## IrNi<sub>4</sub>Ca in Cmmm
r²SCAN results
energy above hull: 76 meV/atom
cohesive energy: 4.77 eV/atom
states at Fermi level: 0.97 per eV per atom
unenhanced Sommerfeld coefficient: 13.68 mJ/(mol K²)
density: 9.14 g/cm³
formation energy with spin-orbit coupling: -0.135 eV/atom